First-principles data

Tl2SiTe3 (Pnma) by vdW-DF-cx -> unit cell volume (24 atoms) 772.1 Å³
alpha-quartz silicon(IV) oxide (P3$_2$21, no. 154) by r2SCAN+D4 -> unit cell volume 111.8 Å³, number of atoms in the cell 9
GdMnO3 (Pnma) by optB88-vdW -> unit cell volume 230.6 Å³, number of formula units Z 4, volume per atom 11.53 Å³
SnHf2SiO8 (P2/m) by MACE-MPA-0 (machine-learned potential) -> unit cell volume 137.3 Å³, number of atoms in the cell 12
trigonal Sr$_2$Ir (P-3m1, no. 164) by GGA-PBE -> unit cell volume (Z = 1) 116.2 Å³
cubic VPtSi (F-43m, no. 216) by GGA-PBEsol -> unit cell volume (Z = 4) 191.0 Å³
CsLaZnTe3 (Cmcm) by r2SCAN+rVV10 -> unit cell volume (Z = 4) 916.6 Å³, volume per atom 38.19 Å³
tetragonal TiGeO$_4$ (P-42$_1$m, no. 113) by r²SCAN -> unit cell volume 118.4 Å³, number of formula units Z 2, volume per atom 9.870 Å³
La2Ir (P-3m1) by r2SCAN+rVV10 -> unit cell volume 103.4 Å³, number of atoms in the cell 3
antifluorite disodium sulfide by PET-OMat-S (machine-learned potential) -> unit cell volume 283.3 Å³, number of formula units Z 4
cubic MnGa$_4$ (Im-3m, no. 229) by r2SCAN+D4 -> unit cell volume (10 atoms) 170.3 Å³
tetragonal germanium disulphide (GeS$_2$) (I-42d, no. 122) by PBEsol+D3(BJ) (remark: doubtful: it relaxed to a cell whose proportions differ from the given one's by over 8%) -> unit cell volume (Z = 4) 258.4 Å³
monoclinic InSbS$_4$ (P2/m, no. 10) by optPBE-vdW -> unit cell volume (6 atoms) 144.8 Å³
B20 cobalt monosilicide by revPBE+D3 -> unit cell volume 82.56 Å³, number of formula units Z 4
monoclinic LiBrCl$_2$ (C2/m, no. 12) by r2SCAN+rVV10 -> unit cell volume (Z = 2) 181.2 Å³
monoclinic Na$_2$CdGe$_2$S$_6$ (Cc, no. 9) by r2SCAN-L -> unit cell volume (Z = 4) 1063 Å³, volume per atom 24.17 Å³